DFT results

1. BaPdF$_{5}$ in C2/c, #15: r²SCAN and HSE06 optical dielectric constant 3.36, vibrational part of the static dielectric constant 5.31, n 1.83, birefringence δ 0.535, reflectivity below the band gap 0.087, α$_{e}$ 10.8 Å³ per formula unit
2. cadmium selenate (CdSeO$_{4}$) in Pmn2$_{1}$, #31: HSE optical dielectric constant 3.13, n 1.77, birefringence δ 0.010, reflectivity below the band gap 0.077, α$_{e}$ 8.05 Å³ per formula unit
3. Ba$_{3}$MgTiWO$_{9}$ in P6$_{3}$mc, #186: r²SCAN optical dielectric constant 4.14, vibrational part of the static dielectric constant 16.3, n 2.03, birefringence δ 0.014, reflectivity below the band gap 0.116, α$_{e}$ 25.2 Å³ per formula unit
4. Ba$_{4}$In$_{2}$O$_{7}$ in Cmcm, #63: r²SCAN and r²SCAN+rVV10 (remark: has imaginary modes) optical dielectric constant 4.09, n 2.02, birefringence δ 0.014, reflectivity below the band gap 0.114, α$_{e}$ 29.4 Å³ per formula unit, highest LO frequency of the IR-active modes 686 cm-1